Simulation summary

Crystal  Space group  System  Method  Result
orthorhombic Mg2PdO4  Cmmm, no. 65  for T = 600 K  r²SCAN  median group speed of heat-carrying modes in the direction of best heat conduction 3.8 km s⁻¹; median lifetime of heat-carrying phonons along the direction of highest thermal conductivity 3.0 ps
orthorhombic Zr2AlSi  Amm2, no. 38  -  r²SCAN  interband part of Im ε(ω) at a photon energy of 0.5 eV 31; interband part of Im ε(ω) at a photon energy of 0.75 eV 22; interband part of Im ε(ω) at a photon energy of 1 eV 18; interband part of Im ε(ω) at a photon energy of 1.25 eV 19; interband part of Im ε(ω) at a photon energy of 1.5 eV 21; interband part of Im ε(ω) at a photon energy of 2 eV 17
orthorhombic Rb2CoS2  Ibam, no. 72  -  r2SCAN+rVV10  slope of Eg versus pressure -25.8 meV/GPa; theoretical band-gap deformation potential dE_g/d ln V 0.75 eV; theoretical derivative of the smallest direct gap with respect to ln V 0.65 eV; d ln μ/d ln V of the magnetic moment μ 0.20; bulk modulus B 28.9 GPa
orthorhombic SrPtO3  Cmcm, no. 63  (110) surface, 9.2 Å slab  BEEF-vdW  CBM depth below vacuum 4.58 eV
Hf6MnRu5  Immm  -  r²SCAN  (ρλ)_max (worst transport axis) 22.3 ×10⁻¹⁶ Ω m²
monoclinic CuAu6Sn  C2/m, no. 12  Sn-119 Moessbauer spectrometry  r²SCAN  isomeric shift of Sn referred to CaSnO3 or SnO2 2.25 mm/s; Sn Mössbauer ΔEQ 0.88 mm/s; principal component of the electric field gradient at the tin site -10.5 ×10²¹ V/m²; asymmetry parameter η of the Sn EFG tensor 0.24
cubic MgPdAgIn  F-43m, no. 216  -  HSE  theoretical band gap Eg 0.00 eV
rhombohedral NiPd3Sb8  R-3, no. 148  -  r²SCAN  partial DOS of Ni 3d states at EF per eV and Ni atom 0.25; partial DOS of Pd 4d states at EF per eV and Pd atom 0.11; partial DOS of Sb 5s states at EF per eV and Sb atom 0.033; partial DOS of Sb 5p states at EF per eV and Sb atom 0.31